Crystal & Space group & Method & net magnetization [Bohr magnetons per atom] \\
\hline
Cu₂Y₅Zn & I4/mcm & DFT-r2SCAN & 0.08 \\